Simulation summary

Formula  Symmetry  Functional  Result
Sc2BiAs  R-3m  r2SCAN meta-GGA  unit cell volume (hexagonal axes) 283.7 Å³; number of atoms in the cell 12; volume per atom 23.64 Å³
IrCu2  P-62m  GGA-PBEsol  unit cell volume (9 atoms) 114.8 Å³
HfMg2S3O  Cm  GGA-PBEsol  unit cell volume (Z = 2) 288.5 Å³
SnZnAg2S2Te2  P1  GGA-PBEsol  unit cell volume 424.8 Å³; number of atoms in the cell 16
Ga3Nb2Hf3  P63/mcm  r2SCAN meta-GGA  unit cell volume 293.9 Å³; number of formula units Z 2
TmPdAs  Pnma  r2SCAN meta-GGA  unit cell volume (12 atoms) 222.4 Å³
VRh3  Pm-3m  SevenNet-0 (machine-learned potential)  unit cell volume 55.58 Å³; number of atoms in the cell 4
indium antimonate  Cmmm  r2SCAN meta-GGA  unit cell volume (12 atoms) 147.7 Å³
Ga4Nb2Hf  I4/mmm  r2SCAN meta-GGA  unit cell volume (Z = 2) 236.7 Å³; volume per atom 16.91 Å³
hexagonal Ag2O  P-3m1  PET-MAD-S 1.6 (machine-learned potential)  unit cell volume 42.49 Å³; number of formula units Z 1
ZnTe  F-43m  PET-OMAD-S+D3(BJ) (machine-learned potential)  unit cell volume 215.8 Å³; number of formula units Z 4; volume per atom 26.97 Å³
Fe2ScB2  I4/mmm  r2SCAN meta-GGA  unit cell volume 104.1 Å³; number of formula units Z 2; volume per atom 10.41 Å³
Y3SeS2  P-3m1  HISS  unit cell volume (6 atoms) 130.3 Å³; volume per atom 21.71 Å³
Ga2CaAs2  R-3m  r2SCAN+rVV10  unit cell volume (hexagonal axes, 15 atoms) 339.6 Å³
Co2La4Ca  P-1  r2SCAN meta-GGA  unit cell volume 230.4 Å³; number of formula units Z 1
MoTi2Mg  P4/mmm  GGA-PBEsol  unit cell volume (Z = 1) 69.12 Å³